crystal	symmetry	functional	remark	result
Cs$_{3}$FeS$_{4}$	I4/mmm, tetragonal	HSE06	not the ground state	magnetic moment 5.00 μB/formula unit
VSnAs2Cl2	P2/m	HSEsol	another spin order may be lower	total spin moment 1.42 μB per formula unit
MgHg$_{3}$	Imm2, orthorhombic	r2SCAN	-	magnetic moment 0.00 μB/formula unit
Sc$_{2}$InSe	R3m, rhombohedral	r2SCAN	-	total magnetic moment 0.1 μB/formula unit
La$_{3}$SnS$_{3}$	C2, monoclinic	r2SCAN+rVV10	-	net moment per formula unit 0.00 μB
MnVO$_{4}$	C2/c, monoclinic	r2SCAN+U	-	total magnetic moment 0.00 μB/formula unit
Zr$_{4}$O	R-3m, rhombohedral	r2SCAN	the magnetic order is undecided	net moment 0.4 μB/formula unit
Mn$_{2}$Fe$_{3}$Si	P4mm, tetragonal	r2SCAN	the magnetic order is undecided	total magnetic moment 6.78 μB/formula unit
PaRu$_{2}$Ga	P4/mmm, tetragonal	r2SCAN	-	M$_{tot}$ per f.u. 0.00 Bohr magnetons
KPtS$_{2}$O$_{9}$	P-1, triclinic	r2SCAN	-	magnetic moment per formula unit 0.38 μB
Ba$_{2}$Sc$_{2}$O$_{5}$	Ima2, orthorhombic	r2SCAN	-	magnetic moment 0.00 μB per formula unit
Bi$_{2}$RuFeO$_{6}$	R3, rhombohedral	LDA	another spin order may be lower	total magnetic moment 3.73 μB/formula unit